Calculated properties

tetragonal Ru₂CoPt₄Cu (space group P4/mmm, no. 123) was studied in PBEsol+DMFT, where its electronic heat capacity coefficient γ equals 93.28 mJ/(mol K²).